{"compound": "Sn13Te10S3", "space_group": "#146", "method": "r2SCAN+rVV10", "net moment per formula unit [μB]": 0.00}
{"compound": "LiSr2Mn3O6", "space_group": "Fmmm", "method": "PBE+U", "remark": "another spin order may be lower", "net moment per formula unit [μB]": 10.00}
{"compound": "CrFeTe2 (chromium iron telluride)", "space_group": "#164", "method": "PBEsol", "remark": "another spin order may be lower", "net moment per formula unit [μB]": 4.02}
{"compound": "La2YAlBr3 (lanthanum yttrium aluminum bromide)", "space_group": "#123", "method": "vdW-DF2", "net moment per formula unit [μB]": 0.00}
{"compound": "NbRhSb (niobium rhodium antimonide)", "space_group": "#62", "method": "r2SCAN", "net moment per formula unit [μB]": 0.00}
{"compound": "La3BiO6 (lanthanum bismuth oxide)", "space_group": "#206", "method": "r2SCAN", "net moment per formula unit [μB]": 0.00}
{"compound": "Cr11O15Cl3", "space_group": "R-3", "method": "r2SCAN+U+rVV10", "net moment per formula unit [μB]": 0.00}
{"compound": "intermetallic TaFeNi2", "space_group": "#123", "method": "PBEsol", "net moment per formula unit [μB]": 0.8}
{"compound": "CsCl-type MnNi", "method": "r2SCAN", "net moment per formula unit [μB]": 4.8}
{"compound": "Tl2UPuBr8 (thallium uranium plutonium bromide)", "space_group": "#10", "method": "r2SCAN+U", "net moment per formula unit [μB]": 8.00}
{"compound": "Eu2Re2O7", "space_group": "Ima2", "method": "r2SCAN", "net moment per formula unit [μB]": 0.00}
{"compound": "IrTaNbO7 (iridium tantalum niobium oxide)", "space_group": "#9", "method": "r2SCAN+rVV10", "net moment per formula unit [μB]": 0.00}
{"compound": "La2O2Te (lanthanum oxytelluride)", "space_group": "#139", "method": "PBE", "net moment per formula unit [μB]": 0.00}
{"compound": "TiSbTe4", "space_group": "#124", "method": "r2SCAN+rVV10", "net moment per formula unit [μB]": 0.00}
{"compound": "AgCd2NbF6 (silver cadmium niobium fluoride)", "space_group": "#162", "method": "r2SCAN+rVV10", "net moment per formula unit [μB]": 0.00}
{"compound": "KZnAlS3 (potassium zinc aluminum sulfide)", "space_group": "#9", "method": "r2SCAN", "net moment per formula unit [μB]": 0.00}
{"compound": "K2MgTe4 (potassium magnesium telluride)", "space_group": "#122", "method": "r2SCAN+rVV10", "net moment per formula unit [μB]": 0.00}
{"compound": "ZnSiS3", "space_group": "#2", "method": "HSE06", "net moment per formula unit [μB]": 0.00}
{"compound": "CaFe2O5 (calcium iron oxide)", "space_group": "#15", "method": "r2SCAN", "net moment per formula unit [μB]": 0.00}
{"compound": "Hf2TiN3 (hafnium titanium nitride)", "space_group": "#139", "method": "r2SCAN", "net moment per formula unit [μB]": 0.00}
{"compound": "BaNi2Ge2 (barium nickel germanide)", "space_group": "#62", "method": "r2SCAN", "net moment per formula unit [μB]": 0.00}
{"compound": "In2Hf3N4 (indium hafnium nitride)", "space_group": "#164", "method": "r2SCAN", "net moment per formula unit [μB]": 0.00}
{"compound": "K2NaInAs2 (potassium sodium indium arsenide)", "space_group": "#72", "method": "HSEsol", "net moment per formula unit [μB]": 0.00}
{"compound": "MnFeHfN3 (manganese iron hafnium nitride)", "space_group": "#156", "method": "r2SCAN", "net moment per formula unit [μB]": 0.00}
{"compound": "Hf2CoCuGe2 (hafnium cobalt copper germanide)", "space_group": "#156", "method": "r2SCAN", "net moment per formula unit [μB]": 0.00}
{"compound": "intermetallic Fe3Pt5", "space_group": "#72", "method": "r2SCAN", "net moment per formula unit [μB]": 11.80}
{"compound": "UOS (uranium oxysulphide)", "space_group": "#129", "method": "PBEsol", "remark": "other calculations of this phase find no net moment", "net moment per formula unit [μB]": 1.91}
{"compound": "intermetallic Ru63Pt", "space_group": "#42", "method": "r2SCAN", "net moment per formula unit [μB]": 0.00}
{"compound": "Pt2InSe3", "space_group": "P-3m1", "method": "r2SCAN+rVV10", "net moment per formula unit [μB]": 0.00}
{"compound": "YTi7Si8O28", "space_group": "#5", "method": "HSE06", "net moment per formula unit [μB]": 1.00}
{"compound": "intermetallic Fe2Co3Au3", "space_group": "#47", "method": "PW91", "remark": "another spin order may be lower", "net moment per formula unit [μB]": 11.19}
{"compound": "intermetallic Rh5Cu", "space_group": "#8", "method": "r2SCAN", "net moment per formula unit [μB]": 2.0}